{"compound": "AgLiB2C2", "space_group": "P-3m1, No. 164", "method": "DFT-r2SCAN", "unit cell volume (6 atoms) [Å³]": 52.52, "volume per atom [Å³]": 8.753}
{"compound": "HgCdS2", "space_group": "I-42d, No. 122", "method": "DFT-PBEsol", "conventional cell volume [Å³]": 400.3, "number of formula units Z": 4}